Simulation summary

Q: What does r2SCAN meta-GGA give for Al2 B3 P4 Sb1 (R3m) (in the Al2B3P4As lattice)?
A: The lowest optical-branch frequency at the BZ center (negative for an imaginary mode) is 74.01 cm^-1.

Q: What does r2SCAN meta-GGA give for Ni1 Ti2 (I4/mmm)?
A: The lowest optical-branch frequency at the BZ center (negative for an imaginary mode) is 176.4 cm^-1.

Task: estimate the DFT (PBEsol) result for L10 VPt (-2% strain applied along the [001] axis).
Answer: lowest optical-branch frequency at the BZ center (negative for an imaginary mode) 183.2 cm^-1

Task: estimate the r2SCAN meta-GGA result for ordered FrNaTe0.75Se0.25 (I4mm).
Answer: lowest optical-branch frequency at the BZ center (negative for an imaginary mode) 28.73 cm^-1

Q: What does DFT (PBEsol) give for Ba3 Co1 N2 O1 (P4/mmm)?
A: The lowest optical-branch frequency at the BZ center (negative for an imaginary mode) is 45.73 cm^-1.

Q: What does SevenNet-l3i5 (machine-learned potential) give for MnFe5Al4 (P4/mmm)?
A: The lowest optical-branch frequency at the BZ center (negative for an imaginary mode) is 40.13 cm^-1.

Task: estimate the DFT (PBEsol) result for Cs2 I4 S1 (I4/mmm).
Answer: lowest optical-branch frequency at the BZ center (negative for an imaginary mode) 14.89 cm^-1, mean high-frequency relative permittivity 4.113 and n_avg (long-wavelength limit, mean over directions) 2.028

Task: estimate the rigid-ion Morse (force field) result for Al2 O6 Sr3 (I4/mmm).
Answer: lowest optical-branch frequency at the BZ center (negative for an imaginary mode) 80.98 cm^-1

Q: What does r2SCAN meta-GGA give for In4GaAs2Bi3 (R3m) (remark: metallic, and in good metals electrons carry most of the heat; the lattice part leaves out scattering by electrons, so may be too high)?
A: The lowest optical-branch frequency at the BZ center (negative for an imaginary mode) is 20.30 cm^-1 and the phonon thermal conductivity perpendicular to the c-axis at 300 K is 3.820 W m⁻¹ K⁻¹.

Q: What does SevenNet-0 (machine-learned potential) give for Al7 Ge1 Sr2 (P-4m2)?
A: The lowest optical-branch frequency at the BZ center (negative for an imaginary mode) is 26.52 cm^-1.

Task: estimate the HSE06 hybrid DFT result for Al1 Fe1 (Imma) (under 2 GPa pressure) (remark: doubtful: it relaxed to a cell whose proportions differ from the given one's by over 8%).
Answer: lowest optical-branch frequency at the BZ center (negative for an imaginary mode) 168.2 cm^-1

Task: estimate the r²SCAN+rVV10 result for ordered PbS0.5Te0.5 (R-3m) (under 2 GPa pressure).
Answer: lowest optical-branch frequency at the BZ center (negative for an imaginary mode) 56.39 cm^-1

Q: What does DFT (PBEsol) give for Ga2 Y1 Zn2 (I4/mmm) (under 1.5 GPa pressure)?
A: The lowest optical-branch frequency at the BZ center (negative for an imaginary mode) is 78.86 cm^-1.

Q: What does PET-OMat-S (machine-learned potential) give for B1 Lu1 Pt1 Rh2 (P4/mmm)?
A: The lowest optical-branch frequency at the BZ center (negative for an imaginary mode) is 85.83 cm^-1.

Q: What does DFT (PBEsol) give for KAg3ZrSe4 (P-43m) (+1.6% uniaxial strain along [110], other dimensions held)?
A: The lowest optical-branch frequency at the BZ center (negative for an imaginary mode) is 42.41 cm^-1.

Q: What does DFT (PBEsol) give for N2 O1 Ti2 (I4/mmm)?
A: The lowest optical-branch frequency at the BZ center (negative for an imaginary mode) is 201.7 cm^-1.

Q: What does DFT (PBEsol) give for Ag1 Au2 In2 Sn1 (P-4m2) (-2.25% equibiaxial strain in (001), other strain components zero)?
A: The lowest optical-branch frequency at the BZ center (negative for an imaginary mode) is 39.69 cm^-1.

Q: What does DFT (PBEsol) give for Mn (R-3m) (under 5 GPa pressure)?
A: The lowest optical-branch frequency at the BZ center (negative for an imaginary mode) is 136.2 cm^-1.

Task: estimate the GFN1-xTB (tight binding) result for ordered Ga0.75Al0.25Sb0.25P0.75 (Pm).
Answer: lowest optical-branch frequency at the BZ center (negative for an imaginary mode) 34.53 cm^-1

Task: estimate the SevenNet-l3i5 (machine-learned potential) result for ordered Mg0.75Hg0.25S (Cmmm) (+5.4% [100]/[010] shear strain).
Answer: lowest optical-branch frequency at the BZ center (negative for an imaginary mode) 56.82 cm^-1

Task: estimate the SevenNet-l3i5 (machine-learned potential) result for Mg2SSe (I41/amd) (at 2 GPa).
Answer: lowest optical-branch frequency at the BZ center (negative for an imaginary mode) 81.76 cm^-1

Q: What does DFT (PBEsol) give for NiAs-type ScTe (-1% strain applied along the [1-100] axis)?
A: The lowest optical-branch frequency at the BZ center (negative for an imaginary mode) is 119.9 cm^-1.

Task: estimate the AM05 result for NiCuAl2 (P4/mmm).
Answer: lowest optical-branch frequency at the BZ center (negative for an imaginary mode) 84.74 cm^-1

Task: estimate the r2SCAN meta-GGA result for ordered MgS0.6Se0.4 (I-4m2).
Answer: lowest optical-branch frequency at the BZ center (negative for an imaginary mode) 64.41 cm^-1, mean high-frequency relative permittivity 3.969, n_avg (long-wavelength limit, mean over directions) 1.992 and refractive index difference ne − no -0.002